Formula, Symmetry, Theory, Result
orthorhombic Cl6 Ga4 H1, "Pmn2_1, orthorhombic", r2SCAN+rVV10, unit cell volume 1040 Å³; number of atoms in the cell 44; volume per atom 23.63 Å³
orthorhombic Al2 As3 In2 N1, "Amm2, orthorhombic", r2SCAN meta-GGA, volume of the unit cell 348.3 Å³; number of formula units Z 2; volume per atom 21.77 Å³
tetragonal Nb1 Sn2, "I4/mmm, tetragonal", PET-MAD-S 1.6 (machine-learned potential), cell volume V (Z = 2) 123.9 Å³; volume per atom 20.65 Å³
tetragonal Hf1 Mo4 Ta3, "P4/mmm, tetragonal", SG4, unit cell volume 133.3 Å³; number of atoms in the cell 8; volume per atom 16.67 Å³
orthorhombic Ba2 Li4 P4 Sr1, "Immm, orthorhombic", r2SCAN meta-GGA, unit-cell volume (Z = 2) 473.2 Å³
monoclinic Al3 Zn1, "C2/m, monoclinic", BLYP, cell volume V 139.2 Å³; number of atoms in the cell 8
rhombohedral Nb1 S2, "R-3m, rhombohedral", rVV10, unit cell volume (hexagonal axes) 183.7 Å³; number of atoms in the cell 9; volume per atom 20.41 Å³
tetragonal Er3 Mg4, "I4/mmm, tetragonal", r2SCAN meta-GGA, conventional cell volume 364.3 Å³; number of formula units Z 2
monoclinic Al6 P5 Sb1, "C2, monoclinic", HSE06 hybrid DFT, unit cell volume 522.7 Å³; number of atoms in the cell 24; volume per atom 21.78 Å³
Sn3S2Se4, R3, PBE+D3(BJ), "unit cell volume (hexagonal axes, Z = 3) 660.5 Å³"
triclinic Au1 Ga1 Sn1 Zr1, "P-1, triclinic", MACE-MPA-0 (machine-learned potential), cell volume (4 atoms) 78.91 Å³; volume per atom 19.73 Å³
K2AgMgF6, P4/mmm, r2SCAN meta-GGA, conventional cell volume 145.8 Å³; number of atoms in the cell 10
Sb2TeSe2, R-3m, vdW-DF-cx, "volume of the conventional unit cell (hexagonal axes, Z = 3) 422.9 Å³; volume per atom 28.19 Å³"
rhombohedral H6 Ru1 Sr1 Zn1, "R3m, rhombohedral", r2SCAN meta-GGA, volume of the conventional unit cell (hexagonal axes) 292.1 Å³; number of atoms in the cell 27
rhombohedral La2 Zn17, "R-3m, rhombohedral", r2SCAN meta-GGA, volume of the unit cell (hexagonal axes) 928.0 Å³; number of formula units Z 3; volume per atom 16.28 Å³
monoclinic O8 Sn1 Ti3, "P2, monoclinic", HSE06 hybrid DFT, cell volume (Z = 1) 126.8 Å³